Computed values

compound	symmetry	functional	remark	net magnetic moment [μB/formula unit]
Cu2GeO5	Pm	r2SCAN	the magnetic order is undecided	0.4